Ru₂Co₃Ag in P4/mmm was studied in HSE06 (remark: doubtful: it relaxed to a cell whose proportions differ from the given one's by over 8%), where its lowest optical phonon frequency at Γ (imaginary shown as negative) equals 75.18 cm-1.